{"formula": "monoclinic PtIn", "sg": "#12", "xc": "RPBE", "remark": "+0.29 eV on another face", "ΔE_H* − ΔE_S* (RPBE) [eV]": 0.59}